* Mg2C (Fm-3m), (110) surface, ending in Mg2C over Mg2C: r2SCAN tensile surface stress averaged over directions 1.1 N/m